Sr8HgBi5 (No. 82) by r2SCAN+rVV10 -> unit cell volume 1033 Å³, number of formula units Z 2
Mg5STe4 (I-4m2) by DFT (r2SCAN) -> unit cell volume 624.0 Å³, number of formula units Z 2
LaNi2B2C (No. 139) by DFT (PBE) -> unit cell volume 141.2 Å³, number of formula units Z 2
La5As4S (No. 87) by DFT (r2SCAN) -> unit cell volume 578.8 Å³, number of formula units Z 2, volume per atom 28.94 Å³
Sc2AlN3 (No. 71) by MACE-MPA-0 (machine-learned potential) -> unit cell volume 126.1 Å³, number of formula units Z 2
Si6Sn5Ge (P31m) by DFT (PBE) -> unit cell volume (Z = 1) 324.7 Å³
RbNa2(CO3)2 (No. 12) by DFT (r2SCAN) -> unit cell volume 324.5 Å³, number of atoms in the cell 22
SnWSe4 (No. 10) by rev-vdW-DF2 -> unit cell volume (6 atoms) 143.8 Å³
Ca6HfS8 (No. 225) by AM05 -> unit cell volume (Z = 4) 1414 Å³
Tm2MnB4 (No. 72) by DFT (PBE) -> unit cell volume 413.6 Å³, number of atoms in the cell 28, volume per atom 14.77 Å³
LaCuSO (No. 160) by DFT (PBEsol) -> unit cell volume (hexagonal axes) 264.5 Å³, number of atoms in the cell 12, volume per atom 22.04 Å³
MoPtS4 (No. 164) by PBE+D3(BJ) -> unit cell volume (Z = 2) 210.5 Å³